DFT results

amorphous HfSiO (atomic ratio Hf:Si:O = 16.7:16.7:66.7), K$_{\mathrm{i}}$ center, averaged over sites, E$_{F}$ = E$_{VBM}$, μ_K from bcc K
functional: r2SCAN
remark: the same calculation in HSE06 failed its lab check; a learned potential made the glass
formation energy for q = +1: -5.25 eV
formation energy for q = 0: -1.01 eV